When TaVPd (space group P4/nmm) is calculated with r²SCAN, the E_hull is 49 meV atom⁻¹, the cohesive energy per atom is 5.82 eV/atom, the Fermi-level density of states is 0.87 per eV per atom, the γ_band is 6.15 mJ/(mol K²), the volumetric mass density is 12.14 g/cc and the SOC-corrected formation energy is -0.249 eV/atom.
We ran r²SCAN on As₇Dy₂Ni₁₂ (space group P6̄, #174) and found that its E_hull is 0.0 meV atom⁻¹, its Fermi-level density of states is 0.51 per eV per atom, its γ_band is 25.4 mJ/(mol K²) and its volumetric mass density is 9.09 g/cc.
When CrNi6Sb (space group P4/mmm) is calculated with r²SCAN, the E_hull is 36 meV atom⁻¹, the cohesive energy per atom is 4.27 eV/atom, the Fermi-level density of states is 0.84 per eV per atom, the γ_band is 15.84 mJ/(mol K²), the volumetric mass density is 9.27 g/cc and the SOC-corrected formation energy is -0.026 eV/atom.
We ran r²SCAN on CS₂Y₃ (space group C2/m, #12) and found that its E_hull is 0.0 meV atom⁻¹, its cohesive energy per atom is 6.14 eV/atom, its Fermi-level density of states is 0.26 per eV per atom, its γ_band is 3.66 mJ/(mol K²) and its volumetric mass density is 4.81 g/cc.